DFT results

Task: estimate the DFT (r2SCAN) result for FeMnCrGe (#44).
Answer: electrons per atom (filled shells, Cr 3d) 5.1, band centre from the Fermi level (filled shells, Cr 3d) -2.27 eV, electrons per atom (filled shells, Mn 3d) 5.7, band centre from the Fermi level (filled shells, Mn 3d) -2.76 eV, electrons per atom (filled shells, Fe 3d) 6.8 and band centre from the Fermi level (filled shells, Fe 3d) -2.72 eV

Q: What does r2SCAN+U give for KAcCuO3 (C2/m)?
A: The net moment is 0.00 μB per atom.

Q: What does r2SCAN with HSE06 band edges give for Na on As's site in Na3AsS3 (P213)?
A: The emission width at 300 K (electron capture at charge -1) is 0.48 eV.

Task: estimate the hybrid DFT (HSE06) result for apatite-type Os$_{3}$Ba$_{5}$O$_{15}$Cl.
Answer: calculated band gap 2.30 eV

Q: What does hybrid DFT (HSE06) give for CsCrP2S7 (C2)?
A: The calculated band gap is 3.10 eV.

Q: What does r2SCAN+rVV10 give for CdNdCsTe$_{3}$ (#63)?
A: The rms displacement at 298 K (Cs, a) is 0.148 Å, the rms displacement at 298 K (Cs, b) is 0.147 Å, the rms displacement at 298 K (Cs, c) is 0.197 Å, the rms displacement at 298 K (Nd, a) is 0.104 Å, the rms displacement at 298 K (Nd, b) is 0.143 Å and the rms displacement at 298 K (Nd, c) is 0.109 Å.

Task: estimate the r2SCAN+U+rVV10 result for MnTl$_{2}$Br$_{4}$Cl (#123).
Answer: reflectance (450 nm) 13 %, reflectance (550 nm) 11 %, reflectance (633 nm) 9 % and reflectance (650 nm) 9 %

Q: What does DFT (r2SCAN) give for Li17Ag3Sn6 (P31m)?
A: The interband ε2 (3 eV) is 11 and the interband ε2 (5 eV) is 5.7.